Computed values

Electrons in As4Sr3 (space group Fdd2) was studied in HSE06+SOC, where its Seebeck coefficient at 300 K (doping 1e+18 per cm³) equals -415 μV/K, its Seebeck coefficient at 300 K (doping 1e+19 per cm³) equals -245 μV/K, its Seebeck coefficient at 300 K (doping 1e+20 per cm³) equals -142 μV/K and its Seebeck coefficient at 300 K (doping 1e+21 per cm³) equals -40 μV/K.

Electrons in BiScTe3 (space group R3m) was studied in r2SCAN+SOC (remark: The undoped crystal's own electrons and holes change the coefficient by 10 μV/K or more up to 10¹⁹ per cm³ at 300 K, up to 10¹⁹ at 600 K and up to 10²⁰ at 900 K, and the second set's often at heavier doping and lower temperature too. Those values, of which some even have their sign reversed, hang on the gap, and on giving electrons and holes the same relaxation time. r2SCAN usually makes a gap too narrow. HSE06 gives these bands a gap of 0.02 eV), where its Seebeck coefficient at 300 K (doping 1e+18 per cm³) equals -30 μV/K, its Seebeck coefficient at 300 K (doping 1e+19 per cm³) equals -115 μV/K and its Seebeck coefficient at 300 K (doping 1e+20 per cm³) equals -68 μV/K.

Electrons in vanadium pentoxide (space group P2_1/c) was studied in HSE06+SOC, where its Seebeck coefficient at 300 K (doping 1e+18 per cm³) equals -535 μV/K, its Seebeck coefficient at 300 K (doping 1e+19 per cm³) equals -340 μV/K, its Seebeck coefficient at 300 K (doping 1e+20 per cm³) equals -172 μV/K and its Seebeck coefficient at 300 K (doping 1e+21 per cm³) equals -73 μV/K.

Within r2SCAN+SOC, electrons in tungsten monohydride (space group P6_3/mmc) (remark: The undoped crystal's own electrons and holes change the coefficient by 10 μV/K or more up to 10²¹ per cm³ at 300 K, up to 10²¹ at 600 K and up to 10²¹ at 900 K, and the second set's often at heavier doping and lower temperature too. Those values, of which some even have their sign reversed, hang on the overlap, and on giving electrons and holes the same relaxation time. r2SCAN can close a real gap) is found to have a Seebeck coefficient at 300 K (doping 1e+18 per cm³) of 0 μV/K, a Seebeck coefficient at 300 K (doping 1e+19 per cm³) of 0 μV/K, a Seebeck coefficient at 300 K (doping 1e+20 per cm³) of 0 μV/K and a Seebeck coefficient at 300 K (doping 1e+21 per cm³) of -2 μV/K.

Electrons in lithium indium diphosphate (space group P2_1) was studied in HSE06+SOC, where its Seebeck coefficient at 300 K (doping 1e+18 per cm³) equals -413 μV/K, its Seebeck coefficient at 300 K (doping 1e+19 per cm³) equals -222 μV/K and its Seebeck coefficient at 300 K (doping 1e+20 per cm³) equals -74 μV/K.

Within r2SCAN+SOC, electrons in BiNa3O4 (space group P2/c) is found to have a Seebeck coefficient at 300 K (doping 1e+18 per cm³) of -383 μV/K, a Seebeck coefficient at 300 K (doping 1e+19 per cm³) of -194 μV/K and a Seebeck coefficient at 300 K (doping 1e+20 per cm³) of -61 μV/K.

Holes in As2Ca2Mg2O (space group I4/mmm) was studied in HSE06+SOC, where its Seebeck coefficient at 300 K (doping 1e+18 per cm³) equals 518 μV/K, its Seebeck coefficient at 300 K (doping 1e+19 per cm³) equals 323 μV/K, its Seebeck coefficient at 300 K (doping 1e+20 per cm³) equals 145 μV/K and its Seebeck coefficient at 300 K (doping 1e+21 per cm³) equals 64 μV/K.

Within r2SCAN+SOC, electrons in barium hexafluoroantimonate (space group P-1) is found to have a Seebeck coefficient at 300 K (doping 1e+18 per cm³) of -464 μV/K, a Seebeck coefficient at 300 K (doping 1e+19 per cm³) of -269 μV/K and a Seebeck coefficient at 300 K (doping 1e+20 per cm³) of -103 μV/K.

Within HSE06+SOC, holes in X1-lanthanum oxyorthosilicate (remark: The holes are so heavy that they may hop rather than move in bands, which the calculation assumes) is found to have a Seebeck coefficient at 300 K (doping 1e+18 per cm³) of 790 μV/K, a Seebeck coefficient at 300 K (doping 1e+19 per cm³) of 592 μV/K, a Seebeck coefficient at 300 K (doping 1e+20 per cm³) of 394 μV/K and a Seebeck coefficient at 300 K (doping 1e+21 per cm³) of 198 μV/K.

Electrons in AsAu3S3 (space group R3c) was studied in HSE06+SOC, where its Seebeck coefficient at 300 K (doping 1e+18 per cm³) equals -450 μV/K, its Seebeck coefficient at 300 K (doping 1e+19 per cm³) equals -262 μV/K, its Seebeck coefficient at 300 K (doping 1e+20 per cm³) equals -138 μV/K and its Seebeck coefficient at 300 K (doping 1e+21 per cm³) equals -37 μV/K.

Within HSE06+SOC, holes in Cu2O2ScSe2Y (space group P4mm) is found to have a Seebeck coefficient at 300 K (doping 1e+18 per cm³) of 551 μV/K, a Seebeck coefficient at 300 K (doping 1e+19 per cm³) of 361 μV/K, a Seebeck coefficient at 300 K (doping 1e+20 per cm³) of 208 μV/K and a Seebeck coefficient at 300 K (doping 1e+21 per cm³) of 92 μV/K.

Within r2SCAN+SOC, electrons in LaAgF4 (space group P4/mmm) is found to have a Seebeck coefficient at 300 K (doping 1e+18 per cm³) of -422 μV/K, a Seebeck coefficient at 300 K (doping 1e+19 per cm³) of -230 μV/K and a Seebeck coefficient at 300 K (doping 1e+20 per cm³) of -78 μV/K.

Within HSE06+SOC, electrons in AgReO4 (space group I41/a) is found to have a Seebeck coefficient at 300 K (doping 1e+18 per cm³) of -580 μV/K, a Seebeck coefficient at 300 K (doping 1e+19 per cm³) of -383 μV/K, a Seebeck coefficient at 300 K (doping 1e+20 per cm³) of -195 μV/K and a Seebeck coefficient at 300 K (doping 1e+21 per cm³) of -52 μV/K.

Electrons in FeHf2PdSb2 (space group I-42d) was studied in r2SCAN+SOC (remark: The undoped crystal's own electrons and holes change the coefficient by 10 μV/K or more up to 10¹⁹ per cm³ at 900 K, and the second set's often at heavier doping and lower temperature too. Those values hang on the gap, and on giving electrons and holes the same relaxation time. HSE06 gives these bands a gap of 1.20 eV), where its Seebeck coefficient at 300 K (doping 1e+18 per cm³) equals -552 μV/K, its Seebeck coefficient at 300 K (doping 1e+19 per cm³) equals -356 μV/K, its Seebeck coefficient at 300 K (doping 1e+20 per cm³) equals -174 μV/K and its Seebeck coefficient at 300 K (doping 1e+21 per cm³) equals -65 μV/K.

Electrons in half-Heusler NbRuSb (space group F-43m) was studied in r2SCAN+SOC (remark: The undoped crystal's own electrons and holes change the coefficient by 10 μV/K or more up to 10¹⁸ per cm³ at 600 K and up to 10¹⁹ at 900 K, and the second set's often at heavier doping and lower temperature too. Those values hang on the gap, and on giving electrons and holes the same relaxation time. HSE06 gives these bands a gap of 1.00 eV), where its Seebeck coefficient at 300 K (doping 1e+18 per cm³) equals -441 μV/K, its Seebeck coefficient at 300 K (doping 1e+19 per cm³) equals -248 μV/K, its Seebeck coefficient at 300 K (doping 1e+20 per cm³) equals -91 μV/K and its Seebeck coefficient at 300 K (doping 1e+21 per cm³) equals -31 μV/K.

Electrons in In8O8Pt (space group Fm-3m) was studied in r2SCAN+SOC, where its Seebeck coefficient at 300 K (doping 1e+18 per cm³) equals -238 μV/K, its Seebeck coefficient at 300 K (doping 1e+19 per cm³) equals -86 μV/K and its Seebeck coefficient at 300 K (doping 1e+20 per cm³) equals -24 μV/K.

Holes in Se2Te (space group R-3m) was studied in HSE06+SOC, where its Seebeck coefficient at 300 K (doping 1e+18 per cm³) equals 567 μV/K, its Seebeck coefficient at 300 K (doping 1e+19 per cm³) equals 392 μV/K, its Seebeck coefficient at 300 K (doping 1e+20 per cm³) equals 231 μV/K and its Seebeck coefficient at 300 K (doping 1e+21 per cm³) equals 110 μV/K.

Within HSE06+SOC, holes in CrO5Sr2 (space group C2/m) is found to have a Seebeck coefficient at 300 K (doping 1e+18 per cm³) of 701 μV/K, a Seebeck coefficient at 300 K (doping 1e+19 per cm³) of 503 μV/K, a Seebeck coefficient at 300 K (doping 1e+20 per cm³) of 305 μV/K and a Seebeck coefficient at 300 K (doping 1e+21 per cm³) of 109 μV/K.

Within HSE06+SOC, holes in AsBr3Ca3 (space group Pm-3m) is found to have a Seebeck coefficient at 300 K (doping 1e+18 per cm³) of 454 μV/K, a Seebeck coefficient at 300 K (doping 1e+19 per cm³) of 260 μV/K, a Seebeck coefficient at 300 K (doping 1e+20 per cm³) of 99 μV/K and a Seebeck coefficient at 300 K (doping 1e+21 per cm³) of 38 μV/K.

Holes in SrGa2O4 (space group P21/c) was studied in DFT-HSE06 (remark: The holes are so heavy that they may hop rather than move in bands, which the calculation assumes), where its Seebeck coefficient at 300 K (doping 1e+18 per cm³) equals 721 μV/K, its Seebeck coefficient at 300 K (doping 1e+19 per cm³) equals 523 μV/K, its Seebeck coefficient at 300 K (doping 1e+20 per cm³) equals 326 μV/K and its Seebeck coefficient at 300 K (doping 1e+21 per cm³) equals 144 μV/K.

Within HSE06+SOC, electrons in AlSiSe (space group R-3m) is found to have a Seebeck coefficient at 300 K (doping 1e+18 per cm³) of -542 μV/K, a Seebeck coefficient at 300 K (doping 1e+19 per cm³) of -345 μV/K, a Seebeck coefficient at 300 K (doping 1e+20 per cm³) of -158 μV/K and a Seebeck coefficient at 300 K (doping 1e+21 per cm³) of -37 μV/K.

Electrons in InRbTe2 (space group I4/mcm) was studied in r2SCAN+SOC, where its Seebeck coefficient at 300 K (doping 1e+18 per cm³) equals -349 μV/K, its Seebeck coefficient at 300 K (doping 1e+19 per cm³) equals -167 μV/K, its Seebeck coefficient at 300 K (doping 1e+20 per cm³) equals -78 μV/K and its Seebeck coefficient at 300 K (doping 1e+21 per cm³) equals -43 μV/K.

Electrons in Ga4Sb2SnTe (space group I-42m) was studied in r2SCAN+SOC (remark: The undoped crystal's own electrons and holes change the coefficient by 10 μV/K or more up to 10¹⁸ per cm³ at 600 K and up to 10¹⁹ at 900 K, and the second set's often at heavier doping and lower temperature too. Those values hang on the gap, and on giving electrons and holes the same relaxation time. r2SCAN usually makes a gap too narrow. HSE06 gives these bands a gap of 0.63 eV), where its Seebeck coefficient at 300 K (doping 1e+18 per cm³) equals -110 μV/K, its Seebeck coefficient at 300 K (doping 1e+19 per cm³) equals -121 μV/K and its Seebeck coefficient at 300 K (doping 1e+20 per cm³) equals -79 μV/K.

Within HSE06+SOC, electrons in strontium aluminate (space group C2) is found to have a Seebeck coefficient at 300 K (doping 1e+18 per cm³) of -385 μV/K, a Seebeck coefficient at 300 K (doping 1e+19 per cm³) of -196 μV/K and a Seebeck coefficient at 300 K (doping 1e+20 per cm³) of -60 μV/K.